First-principles data

We ran HSE06 + SOC on electrons in Na₂(NH₃)₂B₁₂H₁₂ [P-3m1] and found that its highest power factor over relaxation time (300 K) is 2.9 ×10¹⁰ W/(m K² s), its highest power factor over relaxation time (600 K) is 7.9 ×10¹⁰ W/(m K² s) and its highest power factor over relaxation time (900 K) is 14 ×10¹⁰ W/(m K² s). When the (010) surface of Cd2ZnS2Te [Imm2] (6.3 Å film) is calculated with HSE06, the calculated smallest direct gap is 1.825 eV.